Compound  Symmetry  Theory  Remark  ΔH_mix relative to Ba2CoAgN (P4/mmm) and Ba2CoAgC (P4/mmm) [meV per atom]
Ba4Co2Ag2CN  I4/mmm  DFT-PBEsol  doubtful: the cell and its end members may not have kept one structure  -11.81